First-principles data

InLiRbCsH<sub>6</sub> [P3m1, no. 156] by mBEEF (remark: doubtful: the cell isn't fully relaxed) => unit cell volume 181.4 Å³, number of atoms in the cell 10
ferroelectric NbLiO<sub>3</sub> by PET-OMat-S+D3(BJ) (machine-learned potential) => unit cell volume (hexagonal axes) 321.6 Å³, number of formula units Z 6, volume per atom 10.72 Å³
CsAgCd2Te3 [P42/mmc] by r²SCAN+rVV10 => unit cell volume (Z = 2) 511.1 Å³, volume per atom 36.51 Å³
MgLi<sub>2</sub>Br<sub>4</sub> [I-42m, no. 121] by r²SCAN+rVV10 => unit-cell volume 385.0 Å³, number of formula units Z 2
rhombohedral Sb by revPBE => volume of the unit cell (hexagonal axes, 6 atoms) 196.0 Å³
ScRbPo<sub>2</sub> [R-3m, no. 166] by HSE06 => conventional cell volume (hexagonal axes, Z = 3) 442.3 Å³
Au<sub>2</sub>Er [I4/mmm, no. 139] by MS2 => cell volume 117.7 Å³, number of formula units Z 2
Ti2N [P-3m1] by GFN1-xTB (tight binding) => volume of the unit cell 36.23 Å³, number of formula units Z 1
Ni<sub>2</sub>IrRu<sub>3</sub> [P3m1, no. 156] by PBEsol => cell volume 75.91 Å³, number of formula units Z 1
NiFeCo<sub>2</sub>Zr<sub>8</sub> [P422, no. 89] by HSE03 => volume of the unit cell (Z = 1) 220.8 Å³
Ga<sub>2</sub>SrGe<sub>2</sub> [P-3m1, no. 164] by r2SCAN => cell volume V 116.0 Å³, number of atoms in the cell 5, volume per atom 23.20 Å³
V<sub>2</sub>NbFeO<sub>8</sub> [Imm2, no. 44] by r²SCAN+U => conventional cell volume 253.7 Å³, number of formula units Z 2, volume per atom 10.57 Å³
CuSiO3 [R3c] by BLYP+D3(BJ) => volume of the conventional unit cell (hexagonal axes) 259.2 Å³, number of atoms in the cell 30
Mg16Hf15RuN32 [P-4m2] by r²SCANh => unit cell volume 705.3 Å³, number of formula units Z 1
Sn<sub>2</sub>Si [P3m1, no. 156] by r2SCAN => unit cell volume (6 atoms) 179.1 Å³
CuOCl [Pna2<sub>1</sub>, no. 33] by rVV10 => unit cell volume (48 atoms) 844.3 Å³, volume per atom 17.59 Å³
CuRu [C2/m, no. 12] by r2SCAN => cell volume (Z = 80) 2002 Å³
La2Mg5Cd3 [C222] by r²SCAN+D3(BJ) => unit-cell volume (20 atoms) 512.8 Å³
Ta3VO10 [Pm] by PET-OMat-S (machine-learned potential) => volume of the unit cell (14 atoms) 192.6 Å³, volume per atom 13.75 Å³
Cs3Ge2Cl9 [P3m1] by r²SCAN+rVV10 => volume of the conventional unit cell 411.3 Å³, number of atoms in the cell 14, volume per atom 29.38 Å³
B2 MgAu [Pm-3m] by PBEsol => volume of the unit cell 34.50 Å³, number of atoms in the cell 2
GaMnGe [P4/nmm, no. 129] by r²SCAN+rVV10 => unit cell volume 93.90 Å³, number of formula units Z 2
GaAs [I4/mmm, no. 139] by r²SCAN+rVV10 => cell volume V 157.1 Å³, number of atoms in the cell 8
SnC<sub>2</sub>O<sub>6</sub> [C2, no. 5] by PBEsol => volume of the conventional unit cell (18 atoms) 177.4 Å³
B19 VPt [Pmma] by MACE-MPA-0 (machine-learned potential) => cell volume V (Z = 2) 57.27 Å³
B2 AlRu [Pm-3m, no. 221] by PBE => volume of the unit cell 27.08 Å³, number of atoms in the cell 2
NbCuCs<sub>2</sub>Se<sub>4</sub> [Fddd, no. 70] by PBEsol => cell volume V (64 atoms) 2083 Å³
Ba2HgSn [P4/mmm] by PET-MAD-S 1.6 (machine-learned potential) => volume of the unit cell 147.8 Å³, number of formula units Z 1
Zr3Fe2Cu [P4/mmm] by PBEsol => unit-cell volume (Z = 1) 94.75 Å³
ZrFeNi6 [P4/mmm] by HISS (remark: doubtful) => cell volume V 98.56 Å³, number of atoms in the cell 8
Nb by r2SCAN => conventional cell volume 36.59 Å³, number of atoms in the cell 2, volume per atom 18.30 Å³
SnNi<sub>6</sub>Te<sub>2</sub> [I4mm, no. 107] by PBEsol => unit cell volume 266.0 Å³, number of formula units Z 2